* MgHf2B6 (space group No. 191): r²SCAN cell volume V 87.80 Å³, number of formula units Z 1
* Cu3Au-type PtCu3: optB88-vdW volume of the unit cell (4 atoms) 51.84 Å³, volume per atom 12.96 Å³
* Li2YSbTe2Se2 (space group No. 10): PET-OMAD-S (machine-learned potential) cell volume 201.3 Å³, number of formula units Z 1, volume per atom 25.17 Å³
* full-Heusler MnCo2Al: PET-OMat-S (machine-learned potential) cell volume V 183.7 Å³, number of atoms in the cell 16
* defect chalcopyrite mercury gallium selenide: PBE0 volume of the unit cell (14 atoms) 367.2 Å³, volume per atom 26.23 Å³
* NbWSe4 (space group No. 187): rVV10 volume of the unit cell (Z = 1) 132.8 Å³, volume per atom 22.13 Å³
* K2RuCl4Br2 (space group No. 139): PET-OMat-S (machine-learned potential) volume of the conventional unit cell (18 atoms) 524.3 Å³
* SrPtIn3 (space group No. 107): r²SCAN conventional cell volume 257.0 Å³, number of atoms in the cell 10
* RuPdP (space group F-43m): LDA unit cell volume (12 atoms) 167.1 Å³
* α-hafnium: r²SCAN volume of the unit cell (2 atoms) 44.47 Å³
* LaFCl2 (space group No. 160): SevenNet-0+D3(BJ) (machine-learned potential) conventional cell volume (hexagonal axes) 278.8 Å³, number of formula units Z 3
* CsFe(HPO4)F2 (space group No. 20): r2SCAN+U conventional cell volume 1144 Å³, number of formula units Z 8
* ordered In0.6Ga0.4N (space group No. 160): GGA-PBE unit cell volume (hexagonal axes) 430.0 Å³, number of atoms in the cell 30
* TaMnFe (space group Cmcm): r²SCAN volume of the unit cell 324.2 Å³, number of atoms in the cell 24
* K3Cl2Br (space group No. 139): GGA-PBE unit-cell volume 412.3 Å³, number of formula units Z 2, volume per atom 34.36 Å³
* PtSnS (space group No. 29): r²SCAN unit cell volume 233.9 Å³, number of atoms in the cell 12